DFT results

Formula, Theory, Remark, 300 K min. thermal conductivity (Cahill-Pohl) [W/(m·K)], High-temperature minimum thermal conductivity (Cahill model) [W/(m·K)], Longitudinal speed of sound [km s⁻¹], Shear wave velocity [km s⁻¹]
glassy Al0.75Hf0.15Sr0.1O1.525, r2SCAN+rVV10, a learned potential made the glass, 1.2, 1.4, 6.22, 3.40
"glassy Si–C–N–H (16 at.% Si, 63 at.% C, 7 at.% N and 14 at.% H, 2.438 g/cm3)", r2SCAN+rVV10, a learned potential made the glass, 1.7, 2.9, 10.6, 6.06
glassy Ti0.85La0.1Zr0.05O1.95, r2SCAN+rVV10, a learned potential made the glass, 1.2, 1.4, 6.40, 3.33
glassy (Na2O)0.25(SiO2)0.75, r2SCAN+rVV10, a learned potential made the glass, 0.96, 1.1, 5.14, 3.04
glassy Sn0.62In0.27Al0.11O1.81, r2SCAN+rVV10, a learned potential made the glass, 0.97, 1.1, 5.32, 2.69
amorphous Si26Ge24Te26Se24, r2SCAN+rVV10, a learned potential made the glass; its conductivities tend to be high, 0.34, 0.34, 2.80, 1.58
glassy Ge32Sb33Te35, r2SCAN+rVV10, a learned potential made the glass; its conductivities tend to be high, 0.30, 0.31, 2.62, 1.45
glassy Ge18Sb17Se65, r2SCAN+rVV10, a learned potential made the glass; its conductivities tend to be high, 0.26, 0.26, 2.22, 1.17
glassy B0.44Si0.34C0.22 (2.098 g/cm3), r2SCAN+rVV10, a learned potential made the glass; the alloy has partly unmixed, 1.4, 2.0, 9.03, 5.56
amorphous Ga41In32Zn27 oxide, r2SCAN+rVV10, a learned potential made the glass, 0.91, 1.0, 4.86, 2.49
amorphous In6Se94, r2SCAN+rVV10, a learned potential made the glass; its conductivities tend to be high, 0.24, 0.24, 2.07, 1.09
glassy Si0.5La0.4B0.1O1.75, r2SCAN+rVV10, a learned potential made the glass, 0.87, 0.95, 4.79, 2.55
glassy Hf0.56Al0.35Si0.09OxNy (N/(N+O) = 0.3), r2SCAN+rVV10, a learned potential made the glass, 1.1, 1.2, 5.52, 2.92
glassy Al0.8Si0.2O1.6, r2SCAN+rVV10, a learned potential made the glass, 1.4, 1.7, 7.44, 4.11
glassy Ta0.82Al0.18O2.32, r2SCAN+rVV10, a learned potential made the glass, 0.78, 0.84, 4.05, 2.27
glassy Ge40Se15Te45, r2SCAN+rVV10, a learned potential made the glass; its conductivities tend to be high, 0.28, 0.28, 2.40, 1.32
glassy Hf0.58Si0.24La0.18O1.91, r2SCAN+rVV10, a learned potential made the glass, 0.87, 0.95, 4.64, 2.46
glassy Se13Si17Te70, r2SCAN+rVV10, a learned potential made the glass; its conductivities tend to be high, 0.23, 0.23, 2.15, 1.15